First-principles data

AlB2-type tungsten diboride | PET-OMAD-S (machine-learned potential) | cell volume: 26.09 Å³ | number of atoms in the cell: 3
CdZn<sub>4</sub>S<sub>3</sub>Se<sub>2</sub> [R3m, no. 160] | GGA-PBEsol | cell volume (hexagonal axes): 645.7 Å³ | number of atoms in the cell: 30
CsNaPd<sub>4</sub>P<sub>4</sub> [Pmc2<sub>1</sub>, no. 26] | r²SCAN | cell volume: 450.2 Å³ | number of formula units Z: 2
zirconium digermanide (ZrGe<sub>2</sub>) [I4/mmm, no. 139] | PET-OMAD-S (machine-learned potential) | cell volume (Z = 2): 106.4 Å³
MnAg3S4 [I-42m] | SevenNet-0 (machine-learned potential) | cell volume (Z = 2): 356.8 Å³ | volume per atom: 22.30 Å³
SrBa<sub>2</sub>PbTe<sub>4</sub> [P2/m, no. 10] | r²SCAN | cell volume: 321.0 Å³ | number of formula units Z: 1 | volume per atom: 40.12 Å³
C<sub>14</sub>H<sub>12</sub>N<sub>2</sub>O<sub>4</sub> [P-1, no. 2] | rVV10 | cell volume (32 atoms): 295.8 Å³ | volume per atom: 9.243 Å³
Pt<sub>2</sub>Ni [I4/mmm, no. 139] | MACE-MPA-0 (machine-learned potential) | cell volume (6 atoms): 85.42 Å³
Ba<sub>6</sub>Pt<sub>2</sub>Se [R3, no. 146] | r²SCAN | cell volume (hexagonal axes, 27 atoms): 1250 Å³
rhombohedral barium metatitanate | LDA | cell volume (hexagonal axes, 15 atoms): 184.2 Å³ | volume per atom: 12.28 Å³
MgCdHf2O6 [R3] | GGA-PBE | cell volume (hexagonal axes, 30 atoms): 375.0 Å³
SrMg2As2 [P-3m1] | r2SCAN+rVV10 | cell volume (Z = 1): 123.9 Å³ | volume per atom: 24.78 Å³